Computed values

KMo2Mn2O10 (No. 12); PBE+U; volume of the unit cell: 488.4 Å³; number of formula units Z: 2
RbCs2P (Fm-3m); HSE06; unit cell volume: 645.2 Å³; number of formula units Z: 4
ThTe2I2 (C2/m); r2SCAN+D4; volume of the unit cell: 819.6 Å³; number of atoms in the cell: 20
α-Zr; CHGNet 0.3.0 (machine-learned potential); unit cell volume: 46.91 Å³; number of atoms in the cell: 2
ScZr2NbO8 (No. 82); PBEsol; volume of the conventional unit cell (Z = 2): 262.1 Å³
CaHgSb (No. 189); PBEsol; cell volume: 243.9 Å³; number of atoms in the cell: 9; volume per atom: 27.10 Å³
Sc2InGa (Fm-3m); r²SCAN; unit-cell volume: 329.0 Å³; number of formula units Z: 4
La3MgO (No. 221); r2SCAN+rVV10; volume of the unit cell (5 atoms): 133.1 Å³